When V2MnFe (space group P4/mmm) is calculated with r2SCAN + spin-orbit coupling, the orbital moments (spins along c, V) is -0.026 μB and the orbital moments (spins along a, V) is -0.026 μB.
We ran r2SCAN+rVV10 with HSE06 band edges on the Se self-interstitial in ZnCd2Se3 (space group Imm2, No. 44) (in the growth that favours it most) and found that its formation energy with Fermi level in mid gap is 1.65 eV.
When NiAs2 on β-Ga2O3(010) is calculated with r²SCAN, the interface energy is 2.01 J/m².
When Mn3Pd3Au2 (space group Cmmm) is calculated with r²SCAN, the sizes of spin moments (with spin-orbit coupling, Mn) is 4.20 μB and the net spin moment (with spin-orbit coupling) is 5.00 μB per formula unit.
When Bi2AgO4 (space group P4/ncc, No. 130) is calculated with r²SCAN, the electron mass (in the ab plane) is 3.6 m_e and the electron mass (along c) is 3.9 m_e.
When TaInZn2N4 (space group Pmn21, No. 31) is calculated with r²SCAN, the mean longitudinal polar phonon is 70 meV.
When amorphous Mo52Zr36Co12 is calculated with r²SCAN (remark: a learned potential made the glass), the density is 8.39 g/cm³.
We ran r²SCAN on Rh2MnMg (space group P4/mmm, No. 123) and found that its shear modulus is 75.2 GPa, its Young's modulus is 193 GPa, its Poisson ratio is 0.28, its density is 8.29 g/cm³, its hydrostatic bulk modulus is 148 GPa and its universal anisotropy index is 0.61.
We ran r²SCAN on Y3NbO7 (space group C2221) and found that its static dielectric constant is 27.2.
We ran r2SCAN + spin-orbit coupling on n-type carriers in ordered Mg0.5Hg0.5Te (space group P-4m2, No. 115) and found that its highest power factor over relaxation time (300 K) is 3.0 ×10¹⁰ W/(m K² s), its highest power factor over relaxation time (600 K) is 11 ×10¹⁰ W/(m K² s) and its highest power factor over relaxation time (900 K) is 21 ×10¹⁰ W/(m K² s).
When CrNa3O8 (space group I-42m, No. 121) is calculated with PBEsol, the density is 3.013 g/cm³, the mean distance to the nearest neighbour is 1.710 Å, the lattice constant a is 6.067 Å, the lattice constant c is 7.455 Å and the mean distance from the Na site to its first shell of neighbours is 2.647 Å.
When K5Te3 (space group I4/m, No. 87) is calculated with r2SCAN+rVV10, the bulk over shear modulus is 1.61, the longitudinal sound speed is 3.19 km/s, the transverse sound speed is 1.86 km/s, the mean sound speed is 2.06 km/s, the Debye temperature is 184 K and the minimum lattice thermal conductivity is 0.35 W/(m K).